Simulation summary

With r²SCAN + SOC, we obtain for Pt2Ni6V [C2/m, No. 12] a magnetic hardness parameter of 2.66, a bound on the energy product of 27 kJ/m³ and a spin magnetisation of 0.37 T.

Calculations on Au3MoTi4 [P4/mmm, No. 123] with r²SCAN + SOC yield a magnetic hardness parameter of 7.59, a bound on the energy product of 12 kJ/m³ and a spin magnetisation of 0.24 T.

With r²SCAN + SOC, we obtain for Co3Ni2Rh2 [C2/m] a magnetic hardness parameter of 0.39, a bound on the energy product of 281 kJ/m³ and a spin magnetisation of 1.28 T.